Calculated properties

Within HSE06 hybrid DFT, WMnCoGa (I4/mmm) is found to have an E$_{f}$ of 0.5 eV per atom.
Ba$_{2}$Re$_{2}$O$_{9}$ (Pnma) (gap: G0W0) was studied in the Bethe-Salpeter equation (on r²SCAN's bands, from G0W0's gap), where its calculated excitation energy of the lowest bright exciton (using the G0W0 quasiparticle gap) equals 3.74 eV.